Calculated properties

Within r2SCAN shifted to the HSE06 gap, NaBaAsF6 (P312) is found to have a direct absorption edge (α = 1 μm⁻¹) of 5.94 eV, a calculated absorption threshold measured from the band-gap energy of 0.03 eV, a direct absorption edge (α = 10 μm⁻¹) of 6.16 eV, a 589 nm absorption coefficient due to k-conserving transitions of 0.00 per μm and an ideal solar cell efficiency for a 0.5 μm thick absorber with direct absorption only of 0.0 %.

Zn4InGaO7 (P6_3/mmc) (+2% [1-100] uniaxial strain) was studied in PBEsol (remark: doubtful), where its mean clamped-ion dielectric constant equals 4.821 and its n_∞ (orientational average) equals 2.196.

Within r2SCAN+rVV10, a neutral Pd vacancy (next to 2 Ni, 2 Pd and 6 Si) in IrPd3Ni4Si8 (Cm) (32-atom cell) is found to have a density of electronic states g(E) within roughly 0.4 eV on either side of the Fermi level of 0.282 states/eV per atom.

Within Boltzmann equation in r2SCAN+rVV10, In5SnSb3Te (P1) (remark: without scattering by electrons) is found to have a ratio of κ_L in the most conductive direction to that in the least conductive at 300 K (Boltzmann transport, r²SCAN) of 1.03, a lowest principal lattice thermal conductivity at 300 K from the phonon Boltzmann equation with r2SCAN force constants of 5.59 W/(m·K) and an average κ_lat (r2SCAN+vdW, 300 K) of 5.7 W/(m·K).

Within PBEsol, MgAlInSe4 (Imma) (remark: doubtful) is found to have a mean clamped-ion dielectric constant of 7.644 and a n_∞ (orientational average) of 2.765.

Within r2SCAN+rVV10, C16H16ClNO4 (Cc) is found to have a cell volume per atom of 9.9 A^3/atom.

V3Mo5 (P4/mmm) was studied in PBEsol, where its reflectivity R(λ = 589 nm) equals 57.33 % and its optical constant n at 193 nm equals 0.830.

Within r2SCAN+rVV10, a neutral Al monovacancy in Ga2AlN3 (Cmc2_1) (aluminum chemical potential at its upper limit) is found to have a formation energy of 9.62 eV.

Ag2CdSiTe3S (Cm) was studied in r2SCAN, where its optical dielectric constant calculated with r2SCAN equals 8.40.

Within r2SCAN, MgTiIr2 (Fm-3m) is found to have a formation energy with respect to competing phases of -80 meV per atom.

Within r2SCAN, Y2ScMg (P4/mmm) is found to have a L* value of 76, a CIELAB a* of -2, a b* value of -2 and a chroma (C*_ab) of 3.

Be on Ga's site next to a vacancy of Ga in zinc-blende GaSb (F-43m) was studied in r2SCAN (remark: Be_Ga–v_Ga can rearrange into a lower defect; at or just beyond a band edge in HSE06), where its (4−/3−) transition level above the valence band equals 0.61 eV.